When Nb$_3$S$_5$ (P1) is calculated with r²SCAN, the conventional cell volume is 589.4 Å³ and the number of atoms in the cell is 32. We ran GGA-PBEsol on IrRuSi$_4$Ti$_4$ (C2/m) and found that its conventional cell volume (20 atoms) is 290.0 Å³. We ran r2SCANh on AlNiY (P$\bar{6}$2m) and found that its conventional cell volume (Z = 3) is 162.2 Å³ and its volume per atom is 18.02 Å³. We ran MACE-MPA-0 (machine-learned potential) on Fe$_3$Pt$_4$Ru (I4/mmm) (remark: not the ground state) and found that its conventional cell volume (Z = 2) is 228.9 Å³. When Al$_2$Fe$_9$Ti$_7$ (P$\bar{3}$1m) is calculated with r²SCAN, the conventional cell volume (18 atoms) is 222.3 Å³. We ran rMS-RPBEl on B$_2$Li$_2$SSe$_3$ (C2) and found that its conventional cell volume is 278.4 Å³, its number of formula units Z is 2 and its volume per atom is 17.40 Å³. When Ag$_2$BiLaO$_2$Se$_2$ (P4mm) is calculated with r²SCAN, the conventional cell volume (8 atoms) is 156.9 Å³. When F$_4$LiOTa (I$\bar{4}$) is calculated with r2SCAN+rVV10, the conventional cell volume is 178.4 Å³ and the number of formula units Z is 2. When CuSi$_2$Zr$_6$ (P$\bar{6}$2m) is calculated with GGA-PBEsol, the conventional cell volume is 171.0 Å³ and the number of formula units Z is 1. When LaO$_6$SbZr (P312) is calculated with GGA-PBEsol, the conventional cell volume is 129.4 Å³ and the number of atoms in the cell is 9. When Pb$_4$S$_3$Te (Pm$\bar{3}$m) is calculated with PET-OMat-S (machine-learned potential), the conventional cell volume is 235.1 Å³ and the number of formula units Z is 1. We ran r²SCAN on CuInPtZr (P4$_2$/mmc) and found that its conventional cell volume is 139.0 Å³ and its number of atoms in the cell is 8. When NiPd$_2$Pt$_3$Sb$_6$ (R$\bar{3}$) is calculated with r2SCAN+rVV10, the conventional cell volume (hexagonal axes) is 719.0 Å³, the number of formula units Z is 3 and the volume per atom is 19.97 Å³. We ran r2SCAN+rVV10 on Ba2SnBr6 (P-3m1) and found that its conventional cell volume is 348.7 Å³ and its number of atoms in the cell is 9. We ran GGA-PBE on CrO$_3$Sb (R32) and found that its conventional cell volume (hexagonal axes) is 376.7 Å³ and its number of formula units Z is 6. We ran GAM on Mo$_5$Nb$_3$ (Cmmm) and found that its conventional cell volume is 265.0 Å³, its number of atoms in the cell is 16 and its volume per atom is 16.56 Å³. We ran r²SCAN on N$_6$Pm$_2$PuSr$_3$ (C2/m) and found that its conventional cell volume is 404.6 Å³ and its number of formula units Z is 2. We ran r2SCAN+rVV10 on AlInSb$_2$ (P$\bar{4}$m2) and found that its conventional cell volume is 127.0 Å³, its number of formula units Z is 1 and its volume per atom is 31.76 Å³. When orthorhombic CrO$_4$Pb is calculated with r2SCAN+rVV10, the conventional cell volume (24 atoms) is 335.3 Å³. When IrRu$_3$ (P$\bar{6}$m2) is calculated with MACE-MPA-0 (machine-learned potential), the conventional cell volume is 55.91 Å³ and the number of atoms in the cell is 4. We ran GGA-PBEsol on Cr$_2$FeNRu (P4/mmm) (remark: doubtful) and found that its conventional cell volume is 52.00 Å³ and its number of atoms in the cell is 5. We ran BLYP on NiRuY$_4$ (I422) and found that its conventional cell volume (12 atoms) is 301.4 Å³. We ran SCAN on zinc-blende AlAs (F$\bar{4}$3m) and found that its conventional cell volume is 182.7 Å³ and its number of atoms in the cell is 8. When In2GaAlP4 (I-42m) is calculated with PET-MAD-S 1.6 (machine-learned potential), the conventional cell volume (16 atoms) is 366.6 Å³.